Calculated properties

Task: estimate the r²SCAN+rVV10 result for P6/mmm YCo5(0001) on top of Cmcm TiSi2(010).
Answer: interfacial work of separation 4.68 J/m^2, shortest interatomic distance across the interface 2.24 angstrom and contact potential difference -0.86 eV

Task: estimate the r²SCAN result for BiCa2N3Sr (space group P21/m).
Answer: magnetic moment 0.00 μ_B/atom

Task: estimate the r²SCAN+D3(BJ) result for an isolated sheet of BiCO3 (space group R-3m) (1 layer).
Answer: cleavage energy 0.41 J/m^2

Task: estimate the r²SCAN+D4 result for In2AlAs2N (space group Imm2).
Answer: electronic DOS in a window of about ±0.2 eV centered on the Fermi energy 0.051 states/eV per atom

Task: estimate the r²SCAN result for Pt9Sc2Zn (space group P4/mmm).
Answer: shear elastic modulus 90.4 GPa, Young's modulus E 239 GPa, lateral contraction ratio ν 0.32, D_calc 17.1 g/cc, inverse volume compressibility 223 GPa and universal anisotropy index A^U 0.32

Q: What does r²SCAN+D3(BJ) give for NbSeTi (space group P4/nmm)?
A: The enthalpy of formation is -0.87 eV/atom.

Q: What does r²SCAN give for the (110) surface plane of Mn2NZn (space group Cmcm) (slab: large)?
A: The H adsorption energy (r2SCAN) is -0.28 eV, the N adsorption energy (r2SCAN) is 0.31 eV and the r2SCAN-calculated ΔΔE_ads(H − N) is -0.60 eV.

Task: estimate the r²SCAN result for F6SrTh (space group Fm-3m).
Answer: n(Th 6d) per atom summed over filled states 1.1, centroid of the occupied Th 6d PDOS (E_VBM = 0) -1.48 eV, n(Th 5f) per atom summed over filled states 0.6, centroid of the occupied Th 5f PDOS (E_VBM = 0) -0.81 eV, n(F 2p) per atom summed over filled states 5.6 and centroid of the occupied F 2p PDOS (E_VBM = 0) -0.82 eV

Q: What does r²SCAN give for Na2PaS3 (space group C2/m)?
A: The convex hull distance ΔE_hull is 0.0 meV per atom, the cohesive energy (E_coh) is 4.66 eV/atom, the D_calc is 4.36 g/cc and the heat of formation with spin-orbit effects included is -1.757 eV/atom.

Task: estimate the r²SCAN+rVV10 result for S2Sb5Se5 (space group C2/m).
Answer: resistivity–mean free path product along the worst axis 913 ×10⁻¹⁶ Ω m²

Task: estimate the r²SCAN result for Pt3Se2 (space group R32).
Answer: shear elastic modulus 23 GPa and Young's modulus E 65 GPa

Q: What does HSE give for InAl3Bi4 (space group Cm)?
A: The theoretical band gap is 0.00 eV.